Calculated properties

* rhombohedral Ca-Mg-Au compound CaMgAu2 (R-3m): PET-OMAD-S (machine-learned potential) unit-cell volume (hexagonal axes) 254.6 Å³, number of atoms in the cell 12, volume per atom 21.22 Å³
* trigonal thallium indium disulfide (TlInS2) (P3121): r2SCANh unit-cell volume 358.2 Å³, number of atoms in the cell 12
* rhombohedral VWCS (R3m): r2SCAN unit-cell volume (hexagonal axes) 147.6 Å³, number of formula units Z 3
* orthorhombic chromium manganese carbide CrMn5C2 (Pmn21): PBE unit-cell volume 149.0 Å³, number of formula units Z 2
* orthorhombic CsAg2I2Br (Cmcm): PBEsol unit-cell volume (24 atoms) 896.3 Å³, volume per atom 37.34 Å³
* tetragonal Al4NAs2Sb (I-4): r2SCAN unit-cell volume (16 atoms) 323.1 Å³
* hexagonal Sc4AlN2S (P-6m2): r2SCAN unit-cell volume 122.6 Å³, number of formula units Z 1, volume per atom 15.32 Å³
* V2Cr4Ga3N3 (Cmcm): r2SCAN unit-cell volume (48 atoms) 565.0 Å³
* monoclinic Zn2Sn2As3N (C2): r2SCAN unit-cell volume (Z = 2) 346.7 Å³
* orthorhombic iron aluminum silicide Fe3Al2Si4 (Cmcm): vdW-DF3-opt2 unit-cell volume (36 atoms) 445.0 Å³, volume per atom 12.36 Å³
* hexagonal bismuth niobium sulfide Bi2Nb3S6 (P63/mcm): r2SCAN unit-cell volume (22 atoms) 502.9 Å³
* AgAlSiTe4 (I-4): r2SCAN+rVV10 unit-cell volume 424.9 Å³, number of atoms in the cell 14, volume per atom 30.35 Å³
* orthorhombic hafnium tungsten titanium oxide HfWTi2O8 (Cmm2): PET-OMat-S (machine-learned potential) unit-cell volume (24 atoms) 279.4 Å³, volume per atom 11.64 Å³
* tetragonal Co5GeSi4 (P4/m): PET-OMat-S (machine-learned potential) unit-cell volume 111.6 Å³, number of formula units Z 1
* hexagonal magnesium rhodium phosphide MgRh6P4 (P-6m2): PBE unit-cell volume (11 atoms) 153.8 Å³
* triclinic Rb2AlGaSe3S (P1): WC unit-cell volume 245.2 Å³, number of atoms in the cell 8, volume per atom 30.66 Å³
* ScAuSn5 (P4/mmm): r2SCAN unit-cell volume 176.1 Å³, number of formula units Z 1
* trigonal cesium rubidium sodium arsenide Cs3RbNa2As2 (P3m1): r2SCAN unit-cell volume 316.3 Å³, number of atoms in the cell 8
* D03 Fe3Ga (Fm-3m): PBE unit-cell volume 190.8 Å³, number of formula units Z 4
* rhombohedral Rb3TeO3F3 (R3): SevenNet-l3i5 (machine-learned potential) unit-cell volume (hexagonal axes) 600.6 Å³, number of atoms in the cell 30, volume per atom 20.02 Å³
* orthorhombic scandium niobate (ScNbO4) (Cmmm): PBE unit-cell volume 144.6 Å³, number of atoms in the cell 12
* Ta3Ru3Pt2 (Pmmm): r2SCAN unit-cell volume (8 atoms) 123.3 Å³
* monoclinic BaAu2SiSe2Te2 (C2): r2SCAN unit-cell volume (Z = 2) 494.4 Å³
* Li2TaNbO6 (R-3): PBE unit-cell volume (hexagonal axes) 325.7 Å³, number of atoms in the cell 30
* hexagonal Pr-Ni compound PrNi5 (P6/mmm): MACE-MPA-0 (machine-learned potential) unit-cell volume (Z = 1) 85.49 Å³, volume per atom 14.25 Å³
* SrCaTe2 (P4/mmm): r2SCAN unit-cell volume 141.3 Å³, number of formula units Z 1
* YScGe (P4/nmm): r2SCAN unit-cell volume 139.2 Å³, number of atoms in the cell 6
* cubic Au-Sn-In compound Au2SnIn (Fm-3m): PET-OMat-S (machine-learned potential) unit-cell volume 354.2 Å³, number of atoms in the cell 16
* tetragonal Au2CaSiTe4 (I-42m): PBE0 unit-cell volume 517.3 Å³, number of formula units Z 2, volume per atom 32.33 Å³
* thortveitite-type YDS: r2SCAN+D3(BJ) unit-cell volume 284.5 Å³, number of formula units Z 2
* monoclinic Na6CrO4(O2)2 (P21/c): r2SCAN unit-cell volume (60 atoms) 798.6 Å³
* orthorhombic LaTaN2O (Fmmm): MACE-MPA-0 (machine-learned potential) unit-cell volume (40 atoms) 533.1 Å³